Computed values

DFT-HSE06 gives Nb3 O16 Sc4 Ta1 (C2, #5) a calculated energy band gap of 4.91 eV.
an optimally tuned hybrid with spin-orbit coupling predicts that ScH2Br (P21/c) has a calculated energy band gap of 3.58 eV.
DFT-r2SCAN predicts that Ca5 Ge5 Si2 (C2/m, #12) has a calculated energy band gap of 0.00 eV.
DFT-HSE06 predicts that Al1 Mo1 V2 (Immm, #71) (remark: doubtful: it relaxed to a cell whose proportions differ from the given one's by over 8%) has a calculated energy band gap of 0.00 eV.
DFT-HSE06 gives Li1 Mn1 O9 P3 (P2$_1$2$_1$2$_1$, #19) a calculated energy band gap of 5.84 eV.
DFT-HSE06 gives Cl8 Fe2 Pd1 Rb1 (C2/m, #12) a calculated energy band gap of 1.54 eV.
DFT-r2SCAN predicts that Mo3 N1 Pd1 Pt1 (P2$_1$3, #198) has a calculated energy band gap of 0.00 eV.
HSE12 predicts that Ge3 La4 Li4 Si1 (C2, #5) has a calculated energy band gap of 0.00 eV.
vdW-DF2 gives Cl6 Ni1 Sr1 (R$\bar{3}$m, #166) (remark: doubtful: the gap is so narrow that the bands may be crossed or inverted) a calculated energy band gap of 0.02 eV.
PBEsol+DMFT gives a (100)-oriented Ga1 La1 Rh1 surface (P4/nmm, #129) (t$_{film}$ = 10.7 Å) a calculated energy band gap of 0.00 eV.
DFT-HSE06 gives orthorhombic SrGe$_2$ a calculated energy band gap of 0.80 eV.
sX-LDA gives Br4 Cl1 I1 Zr2 (Pm, #6) a calculated energy band gap of 0.51 eV.
OFR2 predicts that As4 Os1 Ru1 (P2/m, #10) has a calculated energy band gap of 0.59 eV.
DFT-HSE06 predicts that Bi1 Mo1 Na1 O8 Re1 (I$\bar{4}$, #82) has a calculated energy band gap of 1.63 eV.
optPBE-vdW gives Sc3TeS2 (P-3m1) (at 3 GPa) a calculated energy band gap of 0.00 eV.
DFT-r2SCAN predicts that Co1 Rh1 Sc2 (P4/mmm, #123) has a calculated energy band gap of 0.00 eV.
DFT-r2SCAN predicts that Al6 Cu5 Mn1 (Immm, #71) has a calculated energy band gap of 0.00 eV.
G0W0 with spin-orbit coupling predicts that Be1 F6 K1 Y1 (P2$_1$/m, #11) has a calculated energy band gap of 12.38 eV.
DFT (LDA) gives Pb5 Se7 Sn1 Zn1 (R3m, #160) (+1% uniaxial strain parallel to [0001]) a calculated energy band gap of 0.34 eV.
HISS gives lorándite TlAsS$_2$ (structure relaxed with r2SCAN+rVV10) a calculated energy band gap of 2.40 eV. In the lab, TlAsS2 (P21/c) shows a band gap of 1.8 eV (lorandite).
DFT-HSE06 gives S1 Sn1 (P3m1, #156) ((0001) in-plane biaxial strain of -0.75%) a calculated energy band gap of 0.68 eV. Measurements on unstrained S1 Sn1 (herzenbergite, Pnma) find a band gap of 1.1 eV (indirect).
DFT-HSE06 gives CsCeCo2Br8 (R-3) a calculated energy band gap of 3.58 eV.
DFT-PBEsol gives zinc-blende GaAs (F-43m) (+2.25% shear strain between [110] and [001]) a calculated energy band gap of 0.33 eV. Experiment gives unstrained GaAs (cubic, F-43m) a band gap of 1.42 eV (direct).
HSEsol predicts that Be2 Cd3 S1 Te4 (Imm2, #44) (under 2 GPa) has a calculated energy band gap of 1.78 eV.